Calculated properties

LuNiAl (P-62m) / r2SCAN / resistivity at 300 K (a): 40 μΩ cm / resistivity at 300 K (c): 16 μΩ cm